DFT results

* Zn2Y2GeSi (Pmmn): r²SCAN DOS at the Fermi level 0.44 per eV per atom
* Sc4ZnS2 (Cmcm): r²SCAN single-crystal elastic constant C44 24.7 GPa, single-crystal elastic constant C55 53.1 GPa, single-crystal elastic constant C66 81.9 GPa
* Al3Ir2Co (P4/mmm): r2SCAN with spin–orbit coupling Co orbital moment for magnetization along the c axis 0.021 μ_B
* SnGaLa6 (P4/mmm): r²SCAN L* 84, CIELAB a* -1, CIELAB yellow-blue coordinate b* 4, chroma C* 4
* Cu2CaSrAs2 (P-3m1): r²SCAN B0 67 GPa
* NbTa2LiO8 (C2): r²SCAN crystallographic density Dx 7.118 g/cm3, mean nearest-neighbour (NN) spacing 1.912 Å, lattice constant a 9.438 Å, b-axis lattice constant 11.57 Å, lattice parameter c 5.038 Å, β (conventional cell) 90.84 degrees
* Cu2HfP2 (P-3m1), electrons: r2SCAN with spin–orbit coupling (remark: The undoped crystal's own electrons and holes change the coefficient by 10 μV/K or more up to 10²¹ per cm³ at 300 K, up to 10²¹ at 600 K and up to 10²¹ at 900 K, and the second set's often at heavier doping and lower temperature too. Those values hang on the overlap, and on giving electrons and holes the same relaxation time. r2SCAN can close a real gap) S at carrier concentration 1e+18 cm⁻³ and T = 900 K -4 μV K⁻¹, S at carrier concentration 1e+19 cm⁻³ and T = 900 K -4 μV K⁻¹, S at carrier concentration 1e+20 cm⁻³ and T = 900 K -5 μV K⁻¹, S at carrier concentration 1e+21 cm⁻³ and T = 900 K -15 μV K⁻¹
* YbAgBi (P63mc): r2SCAN+rVV10 spectral reflectance R(λ) at 450 nm 55 %, spectral reflectance R(λ) at 550 nm 43 %, spectral reflectance R(λ) at 633 nm 41 %, spectral reflectance R(λ) at 650 nm 41 %
* AlTi3N (Pm-3m), ε_[001] = +2.4%, uniaxial: PBEsol strain energy per atom 1.368 meV atom⁻¹, axial stress under uniaxial loading (tensile positive) 2.404 GPa
* GaCu2BS4 (I-4): r²SCAN refractive index for light polarized perpendicular to the c axis 2.744, refractive index for light polarized along the c axis 2.734
* Bi2S5 (P63/mmc): r2SCAN+rVV10 ΔEf -0.06 eV/atom
* In4HfSc3 (Pmma): r²SCAN magnetic moment on the hafnium atom 0.57 μ_B